Computed values

r2SCAN+rVV10 with HSE06 band edges gives a S dopant on a F site (S_{F}) in C6H2PO2F5 [P21] (2a (0.22, 0.74, 0.64)) a number of unpaired electrons per defect of charge +1 of 0.00, a number of unpaired electrons per defect of charge 0 of 1 and a number of unpaired electrons per defect of charge -1 of 0.00.